DFT results

## rhombohedral CaNi$_{8}$In$_{3}$ intermetallic [R3m, no. 160]
DFT (r2SCAN) results
formation enthalpy: -0.1 eV/atom

## 3R-AlCuO$_{2}$
MACE-MPA-0 (machine-learned potential) results
formation enthalpy: -2.2 eV/atom

## tetragonal Rh$_{3}$Ir$_{2}$Pd intermetallic [P4/mmm, no. 123]
DFT (r2SCAN) results
formation enthalpy: 0.0 eV/atom

## cubic ScPdNiIn intermetallic [F$\bar{4}$3m, no. 216]
TPSS results
formation enthalpy: -0.6 eV/atom

## Ti6In2O [P-3m1]
DFT (r2SCAN) results
formation enthalpy: -0.8 eV/atom

## triclinic AsB$_{2}$K$_{6}$PSb$_{2}$ [P1, no. 1]
PBEsol+D3(BJ) results
remark: doubtful: it includes the strain energy of another functional's geometry
formation enthalpy: -0.2 eV/atom

## Hf3Ge2 [P4/mbm]
AM05 results
formation enthalpy: -0.8 eV/atom

## hexagonal LuPdAs (lutetium palladium arsenide) [P$\bar{6}$2m, no. 189]
DFT (r2SCAN) results
formation enthalpy: -1.2 eV/atom

## hexagonal Sc$_{3}$Zn intermetallic [P6$_{3}$/mmc, no. 194]
DFT (r2SCAN) results
formation enthalpy: -0.1 eV/atom

## monoclinic Ba$_{4}$PtP (barium platinum phosphide) [P2/m, no. 10]
r²SCAN+rVV10 results
formation enthalpy: -0.8 eV/atom

## monoclinic YScC (yttrium scandium carbide) [C2/m, no. 12]
r²SCAN+rVV10 results
formation enthalpy: -0.5 eV/atom

## PdPtGe2S4Se2 [Cm]
rVV10 results
formation enthalpy: -0.4 eV/atom

## rhombohedral Sb$_{16}$Se$_{3}$ [R$\bar{3}$m, no. 166]
r²SCAN+rVV10 results
formation enthalpy: -0.1 eV/atom

## CsMgTlTe2 [C2/m]
hybrid DFT (HSE06) results
formation enthalpy: -0.9 eV/atom

## monoclinic FeRu$_{3}$Ir$_{4}$ intermetallic [C2/m, no. 12]
DFT (r2SCAN) results
formation enthalpy: 0.0 eV/atom

## LaGdO$_{3}$ [Ia$\bar{3}$, no. 206], random-alloy phase
DFT (r2SCAN) results
formation enthalpy: -3.7 eV/atom